Q: What does r2SCAN+rVV10 give for C26H32N6NiO8 (P-1)?
A: The C 2p orbital occupancy per atom is 2.8, the barycentre of the filled part of the C 2p band referenced to the valence band edge Ev is -5.11 eV, the O 2p orbital occupancy per atom is 4.6 and the barycentre of the filled part of the O 2p band referenced to the valence band edge Ev is -4.85 eV.

Task: estimate the r2SCAN meta-GGA result for ZrPd₅Sb (zirconium palladium antimonide) (P4/mmm).
Answer: Zr 4d orbital occupancy per atom 2.7, EF-referenced center of mass of the occupied Zr 4d partial DOS -3.60 eV, Pd 4d orbital occupancy per atom 9.3, EF-referenced center of mass of the occupied Pd 4d partial DOS -3.63 eV, Sb 5s orbital occupancy per atom 1.6 and EF-referenced center of mass of the occupied Sb 5s partial DOS -10.28 eV

Task: estimate the r2SCAN meta-GGA result for the Sr-Pd-Zn-Al compound SrPd₂ZnAl (I-4m2).
Answer: Pd 4d orbital occupancy per atom 9.5, EF-referenced center of mass of the occupied Pd 4d partial DOS -3.33 eV, Zn 3d orbital occupancy per atom 10, EF-referenced center of mass of the occupied Zn 3d partial DOS -7.38 eV, Al 3p orbital occupancy per atom 2.4 and EF-referenced center of mass of the occupied Al 3p partial DOS -3.02 eV

Task: estimate the r2SCAN meta-GGA result for the Ti-Nb-Bi compound Ti₈NbBi₂ (C2/m).
Answer: Bi 6p orbital occupancy per atom 3.8 and EF-referenced center of mass of the occupied Bi 6p partial DOS -3.84 eV

Task: estimate the r2SCAN+U result for CsPuO₄ (cesium plutonium oxide) (P2₁/c).
Answer: Cs 5p orbital occupancy per atom 5.9, barycentre of the filled part of the Cs 5p band referenced to the valence band edge Ev -6.24 eV, Pu 6d orbital occupancy per atom 1.6, barycentre of the filled part of the Pu 6d band referenced to the valence band edge Ev -3.16 eV, Pu 5f orbital occupancy per atom 4.8 and barycentre of the filled part of the Pu 5f band referenced to the valence band edge Ev -1.66 eV

Q: What does r2SCAN+rVV10 give for USCl₃ (Imma)?
A: The U 6d orbital occupancy per atom is 2.5, the U 5f orbital occupancy per atom is 2.8, the barycentre of the filled part of the U 5f band referenced to the valence band edge Ev is -0.97 eV, the S 3p orbital occupancy per atom is 4.2, the barycentre of the filled part of the S 3p band referenced to the valence band edge Ev is -1.41 eV and the Cl 3p orbital occupancy per atom is 5.2.

Task: estimate the r2SCAN+rVV10 result for C₁₂H₁₄Cl₄N₂Pt (P-1).
Answer: C 2p orbital occupancy per atom 2.7, barycentre of the filled part of the C 2p band referenced to the valence band edge Ev -5.73 eV, Cl 3p orbital occupancy per atom 5.5 and barycentre of the filled part of the Cl 3p band referenced to the valence band edge Ev -2.62 eV

Q: What does r2SCAN meta-GGA give for the La-Ni-Al compound LaNi₅Al₇ (Imm2)?
A: The La 5d orbital occupancy per atom is 2.8, the EF-referenced center of mass of the occupied La 5d partial DOS is -2.62 eV, the La 4f orbital occupancy per atom is 0.2, the EF-referenced center of mass of the occupied La 4f partial DOS is -1.91 eV, the Ni 3d orbital occupancy per atom is 8.9 and the EF-referenced center of mass of the occupied Ni 3d partial DOS is -2.01 eV.

Task: estimate the r2SCAN meta-GGA result for the La-Pt-In compound La₃Pt₃In₈ (C2/m).
Answer: In 5s orbital occupancy per atom 1.1, EF-referenced center of mass of the occupied In 5s partial DOS -5.93 eV, In 5p orbital occupancy per atom 2.0 and EF-referenced center of mass of the occupied In 5p partial DOS -3.06 eV

Task: estimate the r2SCAN+rVV10 result for BiSbS3 (C2/m).
Answer: Bi 6s orbital occupancy per atom 1.9, barycentre of the filled part of the Bi 6s band referenced to the valence band edge Ev -10.47 eV, Bi 6p orbital occupancy per atom 2.2, Sb 5s orbital occupancy per atom 1.8, barycentre of the filled part of the Sb 5s band referenced to the valence band edge Ev -8.76 eV and Sb 5p orbital occupancy per atom 2.4

Task: estimate the r2SCAN meta-GGA result for the La-Ru-Ga compound LaRu₂Ga₃ (P6/mmm).
Answer: La 5d orbital occupancy per atom 2.1, EF-referenced center of mass of the occupied La 5d partial DOS -2.33 eV, La 4f orbital occupancy per atom 0.2, EF-referenced center of mass of the occupied La 4f partial DOS -1.78 eV, Ru 4d orbital occupancy per atom 7.4 and EF-referenced center of mass of the occupied Ru 4d partial DOS -2.12 eV

Task: estimate the r2SCAN meta-GGA result for B2 LaTl.
Answer: La 5d orbital occupancy per atom 2.1, EF-referenced center of mass of the occupied La 5d partial DOS -1.71 eV, La 4f orbital occupancy per atom 0.1, EF-referenced center of mass of the occupied La 4f partial DOS -1.07 eV, Tl 6s orbital occupancy per atom 1.4 and EF-referenced center of mass of the occupied Tl 6s partial DOS -6.59 eV

Q: What does r2SCAN meta-GGA give for CsIrHF₆ (P1)?
A: The Cs 5p orbital occupancy per atom is 6.0, the barycentre of the filled part of the Cs 5p band referenced to the valence band edge Ev is -6.43 eV, the Ir 5d orbital occupancy per atom is 6.5, the barycentre of the filled part of the Ir 5d band referenced to the valence band edge Ev is -3.27 eV, the H 1s orbital occupancy per atom is 0.3 and the barycentre of the filled part of the H 1s band referenced to the valence band edge Ev is -9.54 eV.

Q: What does r2SCAN meta-GGA give for the Y-Ag-Au-Ga compound Y₂AgAu₄Ga₃ (P-4m2)?
A: The Y 4d orbital occupancy per atom is 2.0, the EF-referenced center of mass of the occupied Y 4d partial DOS is -2.52 eV, the Ag 4d orbital occupancy per atom is 9.8, the EF-referenced center of mass of the occupied Ag 4d partial DOS is -4.84 eV, the Au 5d orbital occupancy per atom is 9.6 and the EF-referenced center of mass of the occupied Au 5d partial DOS is -5.21 eV.

Task: estimate the r2SCAN meta-GGA result for Mn₂Co₂Ir₂GaAl (P-4m2).
Answer: Ga 4s orbital occupancy per atom 1.2, EF-referenced center of mass of the occupied Ga 4s partial DOS -7.83 eV, Ga 4p orbital occupancy per atom 2.6, EF-referenced center of mass of the occupied Ga 4p partial DOS -4.27 eV, Al 3p orbital occupancy per atom 2.5 and EF-referenced center of mass of the occupied Al 3p partial DOS -4.22 eV

Q: What does r2SCAN+rVV10 give for the Ni-Au-Bi compound NiAu₂Bi₄ (R-3m)?
A: The Ni 3d orbital occupancy per atom is 9.0, the EF-referenced center of mass of the occupied Ni 3d partial DOS is -1.75 eV, the Au 5d orbital occupancy per atom is 9.6, the EF-referenced center of mass of the occupied Au 5d partial DOS is -4.93 eV, the Bi 6s orbital occupancy per atom is 1.9 and the EF-referenced center of mass of the occupied Bi 6s partial DOS is -11.02 eV.

Q: What does r2SCAN+rVV10 give for Tl₂NbSCl₅ (I4mm)?
A: The Tl 6s orbital occupancy per atom is 2.0, the barycentre of the filled part of the Tl 6s band referenced to the valence band edge Ev is -3.15 eV, the Tl 6p orbital occupancy per atom is 0.7, the Nb 4d orbital occupancy per atom is 3.6, the S 3p orbital occupancy per atom is 4.3 and the barycentre of the filled part of the S 3p band referenced to the valence band edge Ev is -1.26 eV.

Task: estimate the r2SCAN meta-GGA result for Y₂Ir₄ZnSi₃ (yttrium iridium zinc silicide) (P-4m2).
Answer: Si 3p orbital occupancy per atom 2.9 and EF-referenced center of mass of the occupied Si 3p partial DOS -4.37 eV

Q: What does r2SCAN meta-GGA give for the Sc-Au compound ScAu₅ (Cmmm)?
A: The Sc 3d orbital occupancy per atom is 1.8, the EF-referenced center of mass of the occupied Sc 3d partial DOS is -3.19 eV, the Au 5d orbital occupancy per atom is 9.7 and the EF-referenced center of mass of the occupied Au 5d partial DOS is -4.67 eV.

Q: What does r2SCAN meta-GGA give for the Hf-Nb-V compound HfNbV₄ (F-43m)?
A: The Hf 5d orbital occupancy per atom is 3.1, the EF-referenced center of mass of the occupied Hf 5d partial DOS is -1.29 eV, the Nb 4d orbital occupancy per atom is 4.4, the EF-referenced center of mass of the occupied Nb 4d partial DOS is -1.28 eV, the V 3d orbital occupancy per atom is 4.0 and the EF-referenced center of mass of the occupied V 3d partial DOS is -1.08 eV.

Task: estimate the r2SCAN meta-GGA result for TlSr₂IO₆ (R3).
Answer: O 2p orbital occupancy per atom 5.1 and barycentre of the filled part of the O 2p band referenced to the valence band edge Ev -2.28 eV

Q: What does r2SCAN meta-GGA give for Eu₃(BO₃)₂ (C2/c)?
A: The Eu 5d orbital occupancy per atom is 0.8, the barycentre of the filled part of the Eu 5d band referenced to the valence band edge Ev is -6.59 eV, the Eu 4f orbital occupancy per atom is 6.9, the barycentre of the filled part of the Eu 4f band referenced to the valence band edge Ev is -0.28 eV, the B 2p orbital occupancy per atom is 1.0 and the barycentre of the filled part of the B 2p band referenced to the valence band edge Ev is -8.26 eV.

Task: estimate the r2SCAN meta-GGA result for the La-Ni-In compound La₁₂Ni₅In (Immm).
Answer: In 5s orbital occupancy per atom 1.2, EF-referenced center of mass of the occupied In 5s partial DOS -5.33 eV, In 5p orbital occupancy per atom 2.3 and EF-referenced center of mass of the occupied In 5p partial DOS -1.22 eV

Q: What does r2SCAN+U+rVV10 give for CsZnTiCl₆ (cesium zinc titanium chloride) (C2)?
A: The Cl 3p orbital occupancy per atom is 5.6 and the barycentre of the filled part of the Cl 3p band referenced to the valence band edge Ev is -2.97 eV.